Computed values

Crystal	Symmetry	System	Method	Result
BaSi<sub>6</sub>ON<sub>8</sub>	Imm2, orthorhombic	-	r2SCAN, static, by perturbation theory	static-limit second-order nonlinear coefficient d for identical polarisations at the optimum orientation 1.43 pm/V; d<sub>powder</sub>(ω = 0) 0.82 pm/V
BaNiO2	Ima2	-	r2SCAN+U	energy change from FM to the most stable non-FM ordering -87 meV per magnetic atom
ordered Mg<sub>2</sub>Sn<sub>0.75</sub>Ge<sub>0.25</sub>	Pm-3m, cubic	-	PET-OMAD-S (machine-learned potential)	aggregate shear-wave velocity V<sub>S</sub> 2.670 km/s; Debye temperature (elastic) 303.5 K
ZrSiS	P4/nmm	-	DFT-r2SCAN	integrated solar absorptance A<sub>sol</sub> of an optically flat surface 54 %; visible light transmittance of a film 200 nm thick 0.0 %
AuTeI	P21/c	-	DFT-r2SCAN	V<sub>zz</sub>(I) 65.50 10²¹ V/m²; iodine quadrupole asymmetry parameter 0.02; ¹²⁷I NQR frequency ν<sub>2</sub> (±3/2 ↔ ±5/2) 326.9 MHz
CuCaO<sub>2</sub>	P4/mmm, tetragonal	at 5 GPa	DFT-r2SCAN	lowest zone-centre optic mode frequency (negative when imaginary) 155.3 cm-1
LaPd3Au2	P6/mmm	-	DFT-r2SCAN	mass per unit volume 12.11 g/cc; cohesion energy 4.50 eV per atom; D(E<sub>F</sub>) 0.38 per eV per atom
SnGeSe2	Pmc21	-	the Wannier-Mott model (on r2SCAN's masses and permittivity)	Wannier exciton Bohr radius a<sub>X</sub> 39.1 Å; exciton binding energy in the hydrogenic Wannier model 0.013 eV
Cs2GeCl4	Pnma	-	DFT-HSE06	theoretical minimum direct energy gap 4.40 eV
CoAsF<sub>8</sub>	P-1, triclinic	-	r2SCAN+U	average volume per atom 12.8 Å³ per atom
SnCs<sub>2</sub>I<sub>2</sub>Cl<sub>2</sub>	Fmm2, orthorhombic	-	r2SCAN+rVV10	mass per unit volume 4.05 g/cc; energy relative to competing phases -8 meV per atom; cohesion energy 3.11 eV per atom
zinc-blende boron arsenide	-	-	DFT-r2SCAN	effective mass of electrons 0.29 m_e
TaNa<sub>3</sub>Te<sub>4</sub>	I-43m, cubic	compare: mixture	PBE against the same mixture	PBE decomposition energy E<sub>d</sub> (compound minus competing-phase mixture) 59 meV per atom
magnesium silicon nitride (MgSiN<sub>2</sub>)	-	film with its surfaces parallel to the (110) planes, roughly 10 angstroms thick, using the ordered phase's crystallographic axes, outermost magnesium atoms replaced by mercury	DFT-PBE	theoretical smallest valence-to-conduction band gap at the same k-point 2.356 eV
V<sub>2</sub>TaC<sub>2</sub>	Cmcm, orthorhombic	-	DFT-r2SCAN	ΔE<sub>f</sub> -0.49 eV per atom
PaBa<sub>2</sub>S<sub>6</sub>	I-4m2, tetragonal	-	DFT-r2SCAN	mass per unit volume 4.93 g/cc; energy relative to competing phases 70 meV per atom; cohesion energy 4.92 eV per atom; D(E<sub>F</sub>) 0.31 per eV per atom